monoclinic Zn3TeSe2 (Cc, no. 9), Cu atom occupying a Zn lattice site (CuZn) by the study of a defect (r²SCAN+rVV10, along one configuration coordinate) → width of the defect's emission band at half its height, at 300 K 0.22 eV, defect's Huang-Rhys factor 8.3
Zn2Mo3O8 (P63mc), Fe on Mo's site by the study of a defect (r²SCAN, along one configuration coordinate) → width of the defect's emission band at half its height, at 300 K 0.50 eV, defect's Huang-Rhys factor 16.3
HfGeO4 (I41/a), Mn on Ge's site by the study of a defect (r²SCAN, along one configuration coordinate) → width of the defect's emission band at half its height, at 300 K 0.76 eV, defect's Huang-Rhys factor 17.3